Er2PdAg in P4/mmm | HSE06 (remark: doubtful) | volume of the conventional unit cell 89.30 Å³ | number of atoms in the cell 4 | volume per atom 22.32 Å³